Calculated properties

| Formula | Space group | Method | Result |
|---|---|---|---|
| Pb2SiC | Cm | PET-OMAD-S (machine-learned potential) | volume of the conventional unit cell (Z = 4) 341.6 Å³ |
| rhombohedral CaGa2F6 | No. 148 | r2SCAN meta-GGA | unit cell volume (hexagonal axes) 567.0 Å³; number of formula units Z 3 |
| hexagonal Ta2Nb2MoP5 | No. 187 | PET-OMat-S (machine-learned potential) | cell volume V 157.4 Å³; number of formula units Z 1 |
| tetragonal InGaAl2N4 | No. 115 | r2SCAN meta-GGA | unit cell volume 94.49 Å³; number of atoms in the cell 8 |